Calculated properties

When Al2PSb (Pmc21) (under 2 GPa pressure) is calculated with PBEsol, the lowest optical phonon at the zone centre (negative if imaginary) is 46.69 cm⁻¹, the mean lattice thermal conductivity at 300 K is 22.54 W/(m K) and the mean lattice thermal conductivity at 300 K with a single isotope of each element is 22.82 W/(m K).

We ran PET-OMat-S (machine-learned potential) on TiPdGe (F-43m) (+1.5% biaxial strain in the (110) plane, other dimensions held) and found that its lowest optical phonon at the zone centre (negative if imaginary) is 189.2 cm⁻¹.

We ran PET-OMAD-S (machine-learned potential) on InAl3P3Sb (Pmm2) (-3% equibiaxial strain in (001)) and found that its lowest optical phonon at the zone centre (negative if imaginary) is 57.62 cm⁻¹.

We ran PBEsol on Cs2LiAuF6 (I4/mmm) (applied [110]–[001] shear of +4.5%) and found that its lowest optical phonon at the zone centre (negative if imaginary) is 53.07 cm⁻¹, its mean electronic relative permittivity is 2.766 and its long-wavelength refractive index (mean over directions) is 1.663.

When In2Ga2As3Sb (Amm2) (same cell size and shape as In2Ga2P3Sb) is calculated with r²SCAN, the lowest optical phonon at the zone centre (negative if imaginary) is 24.97 cm⁻¹.

We ran r²SCAN on Ir2AgAuSn8 (I4/mmm) (applied [001]–[100] shear of +6.75%) and found that its lowest optical phonon at the zone centre (negative if imaginary) is 52.53 cm⁻¹.

We ran HSE06 on Hf2V3Pt (R-3m) and found that its lowest optical phonon at the zone centre (negative if imaginary) is 111.8 cm⁻¹.

When Sr4GeSe5 (I4) (same cell size and shape as Ca4GeSe5) is calculated with HSE06, the lowest optical phonon at the zone centre (negative if imaginary) is 67.33 cm⁻¹.

We ran HSE06 on SrNiF6 (R-3m) (under 12 GPa pressure) and found that its lowest optical phonon at the zone centre (negative if imaginary) is -90.57 cm⁻¹.

When delafossite PdCoO2 (R-3m) (+2.4% biaxial strain in the (0001) plane) is calculated with vdW-DF2, the lowest optical phonon at the zone centre (negative if imaginary) is 145.8 cm⁻¹.

We ran PBEsol on CsHO (Cmc21) and found that its lowest optical phonon at the zone centre (negative if imaginary) is 58.94 cm⁻¹, its mean electronic relative permittivity is 3.121 and its long-wavelength refractive index (mean over directions) is 1.766.

When WMo2S2Se4 (Cm) (uniaxial strain ∥ [010]: -1.2%) is calculated with r²SCAN+D3(BJ), the lowest optical phonon at the zone centre (negative if imaginary) is 96.39 cm⁻¹.